compound	space group	functional	result
ZnSnO2	P4/nmm	r2SCAN+D3(BJ)	volume of the conventional unit cell 116.2 Å³; number of formula units Z 2
lanthanum lutetium sulfide (LaLuS3)	Pnma	r2SCAN	cell volume V 487.6 Å³; number of atoms in the cell 20
SrGaSi	P-6m2	HSE06	cell volume V 71.97 Å³; number of formula units Z 1
gadolinium tin iodide (Gd2SnI2)	P-3m1	r2SCAN+rVV10	unit cell volume (5 atoms) 179.8 Å³